Computed values

[r2SCAN] Pd₈H₇ [Fm3̄m]: shear modulus = 41 GPa, Young's modulus = 114 GPa
[r2SCAN] Mo₃PtGeSi₃ [P4mm]: formation energy = -0.1 eV per atom
[r2SCAN] La₄RhSn [C2/c]: states at the Fermi level per eV per atom of its element (La 5d) = 0.83, states at the Fermi level per eV per atom of its element (La 4f) = 0.10, states at the Fermi level per eV per atom of its element (Rh 4d) = 0.15, states at the Fermi level per eV per atom of its element (Sn 5s) = 0.021, states at the Fermi level per eV per atom of its element (Sn 5p) = 0.23
[r2SCAN] Sr2Y2Si2O [I4/mmm]: states at the Fermi level per eV per atom of its element (Sr 4d) = 0.031, states at the Fermi level per eV per atom of its element (Y 4d) = 0.066, states at the Fermi level per eV per atom of its element (Si 3p) = 0.18, states at the Fermi level per eV per atom of its element (O 2p) = 0.013
[r2SCAN] Na₂CuZnF₈ [Cmmm]: plasma frequency = 0.84 eV, rms Fermi velocity = 0.90 ×10⁵ m/s, resistivity times mean free path = 65.7 ×10⁻¹⁶ Ω m², lowest plasma frequency = 0.37 eV, highest plasma frequency = 1.19 eV, resistivity times mean free path along best axis = 33.8 ×10⁻¹⁶ Ω m²
[r2SCAN] Ti₃Al₂ [R3̄m]: net magnetic moment = 0.3 μB per atom
[r2SCAN+rVV10 shifted to the HSE06 gap] C₃₀H₁₆N₄ [P1̄]: refractive index at long wavelengths = 2.32, electronic permittivity = 5.38, birefringence at long wavelengths = 1.137, birefringence at 589 nm = 2.347, onset of direct absorption at 1 per μm = 1.11 eV
[r2SCAN] Ac₂MnSbS₆ [P2₁/c]: resistivity times mean free path along worst axis = 211 ×10⁻¹⁶ Ω m², spin polarisation of current = 62 %
[r2SCAN] Ca₂ZnRhO₆ [P2₁/c]: distance to the next valence band of its spin = 0.05 eV
[HSE06] 2H-tungsten disulphide [P6₃/mmc], substitutional Hf on the W site (HfW): zero phonon line (hole capture at charge -2) = 0.86 eV, relaxation energy (hole capture at charge -2) = 0.02 eV, emission peak if radiative (hole capture at charge -2) = 0.85 eV, emission width at 300 K (hole capture at charge -2) = 0.07 eV
[r2SCAN] VOSe [P3m1]: mean field temperature = 576 K, Curie Weiss temperature = 576 K, magnon bandwidth = 331 meV
[r2SCAN] Li3AsO4 [Pmn21]: elastic constant (C44) = 36.7 GPa, elastic constant (C55) = 43.5 GPa, elastic constant (C66) = 40.5 GPa